With r²SCAN shifted to the HSE06 gap, we obtain for Li₂SrCrN₃ [No. 61] a computed onset–gap separation (E_onset − E_gap) of 0.12 eV, an energy at which direct absorption first reaches 10 per micrometre of 2.64 eV, a linear absorption coefficient (direct transitions, 589 nm) of 0.00 per μm and a photovoltaic efficiency limit of a 0.5 μm film from direct optical transitions of 13.6 %.

With r²SCAN shifted to the HSE06 gap with spin–orbit coupling, we obtain for Sr₈AuSb₅ [No. 82] a computed onset–gap separation (E_onset − E_gap) of 0.14 eV, an energy at which direct absorption first reaches 10 per micrometre of 1.49 eV, a linear absorption coefficient (direct transitions, 589 nm) of 28 per μm and a photovoltaic efficiency limit of a 0.5 μm film from direct optical transitions of 26.3 %.